Calculated properties

| crystal | symmetry | system | functional | remark | heat of formation [eV atom⁻¹] |
|---|---|---|---|---|---|
| La2Ce2Au3Ga | Pmm2 | 1 + 1 superlattice | PBEsol | - | -0.59 |
| Nb3Ir | Pm-3n | - | HSE06 | - | -0.59 |
| Li2TlICl2 | I-42m | - | MS2 | doubtful: it includes the strain energy of another functional's geometry | -1.44 |
| HfGeTe3 | Pnma | - | r2SCAN+rVV10 | - | -0.58 |